1. ZnTlPO₄ in P2₁: r2SCAN largest Pockels coefficient 1.91 pm/V, largest n3r 11.4 pm/V, largest n3r over the permittivity along the field 0.85 pm/V
2. Zn2InSbO6 in R3: r2SCAN largest Pockels coefficient 2.14 pm/V, largest n3r 19.3 pm/V, largest n3r over the permittivity along the field 1.13 pm/V
3. BaB4S7 in Pmn21: r2SCAN largest Pockels coefficient 1.49 pm/V, largest n3r 22.1 pm/V, largest n3r over the permittivity along the field 2.25 pm/V
4. AlInAg₂Se₄ in I4̄: r²SCAN and r²SCAN+rVV10 largest Pockels coefficient 4.46 pm/V, largest n3r 82.5 pm/V, largest n3r over the permittivity along the field 8.58 pm/V